First-principles data

formula, observed, method, remark, work of separation [J/m²], adhesion energy W_ad (capped at twice the metal's surface energy) [J/m²], wetting angle θ [deg]
Ni(111)/ZrO2(101) (tetragonal zirconia type), Ni on ZrO2: work of adhesion 0.9 J/m² (liquid metal), r²SCAN+rVV10, this method failed a lab check: a work of adhesion's change between two substrates, 1.47, 1.47, 114